Calculated properties

Bi2Br3F3 (C2/m); DFT (PBE); D_calc 5.76 g/cm^3; formation energy with respect to competing phases 52 meV per atom; cohesive energy (E_coh) 3.13 eV/atom
LiGa (Fd-3m); DFT (PBE); D_calc 4.17 g/cm^3; formation energy with respect to competing phases -17 meV per atom; cohesive energy (E_coh) 2.44 eV/atom; density of states at the Fermi energy 0.162 per eV per atom